Computed values

- Ta3V2B6 (space group Cmmm): r2SCAN meta-GGA volume of the unit cell (22 atoms) 217.4 Å³
- CaRh2Sn (space group Fm-3m): r2SCAN meta-GGA unit cell volume 279.5 Å³, number of atoms in the cell 16, volume per atom 17.47 Å³
- TaAs (space group I41md): PET-MAD-S 1.6 (machine-learned potential) unit cell volume 138.6 Å³, number of formula units Z 4
- AlBN2 (space group P-4m2): DFT-LDA unit cell volume 31.36 Å³, number of atoms in the cell 4, volume per atom 7.839 Å³